First-principles data

Crystal; Space group; Case; Functional; Remark; Heat of solution ΔH_sol from the pure element [eV]
Sc5Ge3 (scandium germanide); P63/mcm, No. 193; dilute Ge-site B; r2SCAN; with a chemical potential of -2.45 eV for the replaced atom; -0.44
BaIn4; I4/mmm; dilute Si solute; r2SCAN; "it replaces In; with a chemical potential of -0.3 eV for the replaced atom"; 0.51
1T-PdTe2; -; dilute Si impurity; r2SCAN+rVV10; "it replaces Pd; with a chemical potential of -1.05 eV for the replaced atom"; 0.01
Th-Rh-Ga compound ThRhGa; P-62m, No. 189; dilute Si impurity; r2SCAN; "it replaces Ga; with a chemical potential of -0.87 eV for the replaced atom"; -1.05